At the r²SCAN with spin–orbit coupling level, electrons as charge carriers in NbNiB₂ (niobium nickel boride) (Pnma) (remark: The undoped crystal's own electrons and holes change the coefficient by 10 μV/K or more up to 10²¹ per cm³ at 300 K, up to 10²¹ at 600 K and up to 10²¹ at 900 K, and the second set's often at heavier doping and lower temperature too. Those values hang on the overlap, and on giving electrons and holes the same relaxation time. r2SCAN can close a real gap) shows a 300 K Seebeck coefficient when doped to 1e+18 carriers per cubic centimeter of -2 uV/K and a 300 K Seebeck coefficient when doped to 1e+19 carriers per cubic centimeter of -2 uV/K.

At the r2SCAN level, Sc₃Ge₂ (scandium germanide) (R3̄) shows a calculated VBM–CBM gap of 0.0 eV.

According to r2SCAN, CoGa3 (P42/mnm) has an electron–phonon mass-enhancement parameter λ of 0.43, a Σλ_ν/λ for the three lowest phonon branches (ν = 1–3) of 22 %, a superconducting transition temperature of 0.31 K, a Tc (anisotropic) of 0.65 K, a critical temperature Tc estimated with McMillan's equation of 0.37 K and an Allen–Dynes Tc of 0.37 K.

At the r2SCAN level, Sr₄SnO₆ (strontium tin oxide) (R3̄c) shows a density ρ of 5.51 g/cm3, a signed distance to the hull of all other phases (positive above) of 24 meV/atom and a cohesive energy (E_coh) of 5.22 eV per atom.

At the BEEF-vdW level, a thin (010)-oriented layer of TiNb₃Ga₂ intermetallic (about 13 Å thick (on the ordered crystal's own axes), with Zn for the outermost Ga) shows a density of states within about 0.2 eV of the Fermi energy of 0.839 states/eV per atom.

According to r²SCAN+rVV10, hexagonal WN(101̄0)/InSe(0001) [P6₃/mmc] has a shortest film–substrate distance of 3.22 Å and a dipole potential step across the interface of -0.00561 eV.

According to r2SCAN, potassium strontium vanadate (KSrVO₄) (P2₁2₁2₁) (at 600 K) has an ω at 50% κph accumulation of 57 1/cm.

According to r2SCAN, Nb2VMo (P4/mmm) has a min. optical phonon freq. at Γ (imag. as negative) of 112.2 1/cm.